[HSE06 hybrid DFT] Rb₂LiAsO₄ (No. 36): computed least direct gap = 5.71 eV, computed band gap with spin-orbit coupling = 5.67 eV
[HSE06 hybrid DFT] Li3TiF8 (Cmcm): computed least direct gap = 3.97 eV
[HSE06 hybrid DFT] GdFeTeO₆ (No. 163): computed least direct gap = 3.89 eV, computed band gap with spin-orbit coupling = 3.85 eV
[HSE06 hybrid DFT] CrSnMoO₆ (No. 102): computed least direct gap = 1.89 eV
[HSE06 hybrid DFT] LaZnGeBr (No. 166): computed least direct gap = 1.32 eV, computed band gap with spin-orbit coupling = 0.79 eV
[r2SCAN+rVV10] Na₂HPO₃·5H₂O (No. 31): computed least direct gap = 5.97 eV
[HSE06 hybrid DFT] Cs2LiWF6 (Pmmn): computed least direct gap = 3.72 eV
[HSE06 hybrid DFT] Ta₂VF₁₂ (No. 2): computed least direct gap = 3.09 eV, computed band gap with spin-orbit coupling = 2.95 eV
[r2SCAN+rVV10] RbPuSn₂Br₈ (No. 2): computed least direct gap = 0.95 eV, computed band gap with spin-orbit coupling = 0.72 eV
[HSE06 hybrid DFT] Sr₃Te₂S (No. 164): computed least direct gap = 3.13 eV, computed band gap with spin-orbit coupling = 2.12 eV, computed least direct gap with spin-orbit coupling = 3.00 eV
[HSE06 hybrid DFT] Mo₂O₃(PO₄)₂ (No. 11): computed least direct gap = 3.15 eV, computed band gap with spin-orbit coupling = 3.13 eV
[HSE06+D3] Sc₂TeSe₂ (No. 71): computed least direct gap = 1.96 eV, computed band gap with spin-orbit coupling = 0.89 eV, density = 4.95 g/cm³, energy above competing phases = 50 meV/atom
[HSE06 hybrid DFT] Ag₂V₂O₇ (No. 15): computed least direct gap = 2.06 eV
[HSE06 hybrid DFT] Si4TeS2 (Pmn21): computed least direct gap = 0.91 eV
[r2SCAN+rVV10] C₇H₁₅B₁₀CoS₂ (No. 2): computed least direct gap = 1.61 eV
[HSE06 hybrid DFT] Na3Sr3SbP2 (P-62m): computed least direct gap = 1.56 eV, computed band gap with spin-orbit coupling = 1.50 eV, computed least direct gap with spin-orbit coupling = 1.50 eV
[HSE06 hybrid DFT] Ca₁₁AlP₉ (No. 45): computed least direct gap = 2.38 eV, computed band gap with spin-orbit coupling = 2.19 eV
[HSE06 hybrid DFT] Ba₃Cu₂F₁₂ (No. 58): computed least direct gap = 3.16 eV
[r2SCAN+U] Ag₂GaCrO₄ (No. 164): computed least direct gap = 1.61 eV
[HSE06 hybrid DFT] CdP₂O₆ (No. 15): computed least direct gap = 6.14 eV, computed band gap with spin-orbit coupling = 6.14 eV
[HSE06 hybrid DFT] KAlTaO₃F₃ (No. 46): computed least direct gap = 6.56 eV
[r2SCAN+rVV10] In3GaSb4 (I-42m): computed least direct gap = 0.16 eV
[HSE06 hybrid DFT] Gd₂Si₂O₇ (No. 14): computed least direct gap = 6.43 eV, computed band gap with spin-orbit coupling = 6.27 eV
[HSE06 hybrid DFT] FrAuH2 (R-3m): computed least direct gap = 4.32 eV, computed band gap with spin-orbit coupling = 3.93 eV, computed least direct gap with spin-orbit coupling = 4.03 eV
[r2SCAN+rVV10] C₁₉H₁₃BF₂N₂O₂ (No. 9): computed least direct gap = 1.84 eV
[r2SCAN+U] CrTiTaO6 (P-421m): computed least direct gap = 2.29 eV
[HSE06 hybrid DFT] GeO (No. 44): computed least direct gap = 3.34 eV, computed band gap with spin-orbit coupling = 3.16 eV
[r2SCAN+rVV10] (H₃O)SbF₆ (No. 199): computed least direct gap = 6.09 eV, computed band gap with spin-orbit coupling = 5.92 eV
[HSE06 hybrid DFT] Sr₂CeS₄ (No. 55): computed least direct gap = 2.39 eV, computed band gap with spin-orbit coupling = 2.22 eV, computed least direct gap with spin-orbit coupling = 2.33 eV
[HSE06 hybrid DFT] CuBr₃ (No. 2): computed least direct gap = 0.32 eV, computed band gap with spin-orbit coupling = 0.09 eV, computed least direct gap with spin-orbit coupling = 0.31 eV
[r2SCAN+U] Li₃Fe₂O₅ (No. 2): computed least direct gap = 0.72 eV
[HSE06 hybrid DFT] NaMg₂V₃O₁₀ (No. 2): computed least direct gap = 4.49 eV, computed band gap with spin-orbit coupling = 4.44 eV